Simulation summary

| compound | symmetry | method | result |
|---|---|---|---|
| Pd14PtSe | Amm2 | r2SCAN | palladium 4d density of states at the Fermi energy per eV per palladium atom 1.28; platinum 5d density of states at the Fermi energy per eV per platinum atom 1.49; selenium 4p density of states at the Fermi energy per eV per selenium atom 0.58 |
| ZrIr6Si4 | P-6m2 | r2SCAN | zirconium 4d density of states at the Fermi energy per eV per zirconium atom 0.56; iridium 5d density of states at the Fermi energy per eV per iridium atom 0.60; silicon 3p density of states at the Fermi energy per eV per silicon atom 0.13 |